Calculated properties

## hexagonal CaNi2Zn3 [P6/mmm, no. 191]
r²SCAN results
volume-specific absorption cross-section σ_abs/V of a small sphere in H₂O (400–700 nm): 16 μm²/μm³
volume-specific absorption cross-section σ_abs/V of a small sphere in H₂O (700–1350 nm): 6.7 μm²/μm³

## monoclinic Sm2(CN2)3 [C2/m, no. 12], temperature: 300
Boltzmann equation in PET-OMat, on a structure that the potential relaxed and DFT didn't results
average phonon thermal conductivity at 300 K from Boltzmann transport with an ML potential: 6.37 W/m·K
highest principal lattice thermal conductivity at 300 K from the Peierls–Boltzmann equation with a machine-learned force field: 8.62 W/m·K
lowest directional lattice thermal conductivity at 300 K from the Boltzmann transport equation with a machine-learning interatomic potential: 4.94 W/m·K
lattice thermal conductivity anisotropy ratio κ_max/κ_min at 300 K (BTE, machine-learned potential): 1.74
mean phonon thermal conductivity κ_ph at 300 K for isotopically pure material (Boltzmann transport, machine-learned force field): 6.49 W/m·K
mean ratio of phonon linewidth to phonon frequency at 300 K from the Boltzmann equation with MLIP force constants: 2.68 %

## hexagonal Ti4GeC2Sb [P-6m2, no. 187]
r²SCAN results
Ti 3d electron count per atom (filled states): 2.9
Ti 3d-band center vs. E_F (occupied states): -2.69 eV
Ge 4s electron count per atom (filled states): 1.5
Ge 4s-band center vs. E_F (occupied states): -8.69 eV
Ge 4p electron count per atom (filled states): 2.9
Ge 4p-band center vs. E_F (occupied states): -3.03 eV

## monoclinic NaSr2NpO6 [P2_1/c, no. 14]
r²SCAN results
energy above the convex hull: 0.0 meV atom⁻¹
E_coh: 5.52 eV atom⁻¹
crystal density: 5.93 g/cc
formation energy with SOC: -2.956 eV atom⁻¹

## CeIr2P2 [P4/nmm]
r²SCAN results
theoretical energy band gap: 0.00 eV

## Hf2CBr2 [P-3m1]
r2SCAN+D4 results
crystal density: 8.91 g/cc
formation energy ΔE_cp relative to the most competing phases: -51 meV atom⁻¹
electronic DOS g(E_F): 0.18 per eV per atom

## monoclinic Ba2Bi2O5 [P2_1/c, no. 14]
r²SCAN results
zz component of the Ba electric-field-gradient tensor in its principal axis system: -12.7 ×10²¹ V/m²
(V_xx − V_yy)/V_zz at the Ba site: 0.80
size of the Ba NMR quadrupolar coupling C_Q: 72.6 MHz
highest nuclear quadrupole resonance frequency of barium: 40.0 MHz
zz component of the Bi electric-field-gradient tensor in its principal axis system: -64.1 ×10²¹ V/m²
(V_xx − V_yy)/V_zz at the Bi site: 0.58

## monoclinic Tl2Pb2OsO6 [C2/m, no. 12]
r²SCAN results
mean atomic volume: 18.2 Å^3/atom

## rhombohedral BaSnF6 [R-3, no. 148], n-type carriers
r2SCAN + spin-orbit coupling results
thermopower S with 1e+18 carriers/cm³ at 600 K: -528 μV/K
thermopower S with 1e+19 carriers/cm³ at 600 K: -331 μV/K
thermopower S with 1e+20 carriers/cm³ at 600 K: -150 μV/K
thermopower S with 1e+21 carriers/cm³ at 600 K: -41 μV/K

## trigonal CsKMoF6 [P-31c, no. 163]
HSE06 results
theoretical smallest direct gap: 2.30 eV

## orthorhombic Y2PtZn [Amm2, no. 38]
r²SCAN results
modulus of elasticity in shear: 23.1 GPa
elastic modulus (E): 63.5 GPa
Poisson's ratio: 0.37
crystal density: 8.02 g/cc
bulk modulus −V(∂P/∂V): 83.8 GPa
universal anisotropy index A^U: 1.2

## cubic MgTaRuCu [F-43m, no. 216]
RPA@r2SCAN results
ΔH_f: -0.04 eV atom⁻¹

## rhombohedral LaAlO3 [R-3c, no. 167], Zr diffusing interstitially, charge state +2, unpaired electrons: 2
HSE06 results
remark: In HSE06 the form with 0 unpaired electrons is 0.20 eV lower, and its own barrier is 2.22 eV
migration barrier for 3D diffusion: 1.67 eV

## triclinic Cs2Cu3CoF10 [P-1, no. 2]
r2SCAN+U shifted to the HSE06 gap results
optical absorption edge at 1 μm⁻¹ (direct transitions only): 4.30 eV
theoretical optical absorption onset relative to E_g: 1.10 eV
optical absorption edge at 10 μm⁻¹ (direct transitions only): 4.51 eV
optical absorption coefficient for vertical transitions at a wavelength of 589 nm: 0.00 per μm
photovoltaic efficiency limit of a 0.5 μm film from direct optical transitions: 0.0 %

## tetragonal Ca4BiAsO [I4mm, no. 107]
r²SCAN results
remark: signs depend on the cell's orientation
linear electrooptic coefficient r13 (ionic term): 1.32 pm/V
linear electrooptic coefficient r33 (ionic term): 0.14 pm/V
linear electrooptic coefficient r51 (ionic term): 0.12 pm/V

## monoclinic KAcCu2H6 [C2/c, no. 15]
r²SCAN results
K 3p electron count per atom (filled states): 6.0
occupied K 3p band center relative to the valence band maximum: -14.01 eV
Ac 6d electron count per atom (filled states): 1.9
occupied Ac 6d band center relative to the valence band maximum: -2.75 eV
Ac 5f electron count per atom (filled states): 0.4
occupied Ac 5f band center relative to the valence band maximum: -2.54 eV

## tetragonal CdZn2STe2 [I-4m2, no. 119], (100) surface plane, film thickness 6.3 Å
rMS-RPBEl results
conduction band minimum below the vacuum level: 3.72 eV

## AgCuF6 [R-3]
PBEsol+DMFT results
maximum dynamically screened moment of a d shell in the paramagnetic state: 0.216 μ_B
largest instantaneous d-electron local moment: 0.961 μ_B

## tetragonal LiZnPS4 [I-4, no. 82]
r2SCAN+rVV10 results
bulk modulus B: 36 GPa

## NF3·3HF [R-3]
BSE on r2SCAN results
N K-edge linear dichroism: 16.74 Mb
E_CBM − E_peak for the first N K-edge XANES peak (BSE): 9.5 eV

## rhombohedral Bi2CdTiO6 [R3, no. 146]
HSE06 results
remark: with spin-orbit coupling
formation energy ΔE_cp relative to the most competing phases: 45 meV atom⁻¹

## bandylite (Cu[B(OH)4]Cl)
r²SCAN results
K/G: 1.97
v_l: 5.27 km/s
shear sound velocity: 2.90 km/s
average sound speed v_avg: 3.23 km/s
Debye temperature (Θ_D): 451 K
κ_ph,min: 1.4 W/m·K

## cubic CaCo3Pd4O12 [Im-3, no. 204]
r2SCAN+U results
Co 3d electron count per atom (filled states): 7.1
Co 3d-band center vs. E_F (occupied states): -3.93 eV
Pd 4d electron count per atom (filled states): 8.0
Pd 4d-band center vs. E_F (occupied states): -4.31 eV
O 2p electron count per atom (filled states): 5.0
O 2p-band center vs. E_F (occupied states): -4.32 eV

## chalcopyrite BeGeP2, n-type carriers
r2SCAN + spin-orbit coupling results
remark: The undoped crystal's own electrons and holes change the coefficient by 10 μV/K or more up to 10¹⁸ per cm³ at 900 K, and the second set's often at heavier doping and lower temperature too. Those values hang on the gap, and on giving electrons and holes the same relaxation time. r2SCAN usually makes a gap too narrow. HSE06 gives these bands a gap of 1.58 eV
peak thermoelectric power factor per relaxation time at 300 K: 6.4 ×10¹⁰ W/(m K² s)
peak thermoelectric power factor per relaxation time at 600 K: 26 ×10¹⁰ W/(m K² s)
peak thermoelectric power factor per relaxation time at 900 K: 58 ×10¹⁰ W/(m K² s)

## hexagonal TiCl2 [P6_3/mmc, no. 194]
r2SCAN+D4 results
interlayer sliding barrier: 0.79 meV/Å²
interlayer slip barrier (harder-to-shear interface if there are two): 0.79 meV/Å²

## Ga2SbS2 [P-3]
r2SCAN+D4 results
magnetic moment per atom: 0.00 μB/atom

## tetragonal CaNi4Sb2 [P4_2/mnm, no. 136], (100) surface plane, film thickness 7.5 Å
HSE06 results
remark: doubtful: it includes the strain energy of another functional's geometry
surface energy: 1.07 J/m²

## orthorhombic Rb2Np2O7 [Imma, no. 74]
r²SCAN results
electron effective mass: 3.60 m₀

## monoclinic La3Au3Al [C2/m, no. 12]
r²SCAN results
unscreened plasma frequency: 2.62 eV
RMS Fermi velocity: 2.85 ×10⁵ m/s
resistivity–mean free path product (ρλ): 21.9 ×10⁻¹⁶ Ω m²
lowest Drude plasma frequency: 2.04 eV
plasma frequency along the direction where it is highest: 3.32 eV
ρλ product along the best axis: 14.1 ×10⁻¹⁶ Ω m²

## monoclinic La2Y3ScTe6 [C2/m, no. 12]
r2SCAN+rVV10 results
modulus of elasticity in shear: 25.2 GPa
elastic modulus (E): 67.0 GPa
Poisson's ratio: 0.33
crystal density: 6.27 g/cc
bulk modulus −V(∂P/∂V): 65.4 GPa
universal anisotropy index A^U: 5.8

## a-Zn0.79Ga0.21O1.105
r2SCAN with HSE06's shift results
remark: a learned potential made the glass
refractive index n at λ = 633 nm: 2.003

## AgMnSe2 [R3m]
r²SCAN results
ΔH_f: -0.51 eV atom⁻¹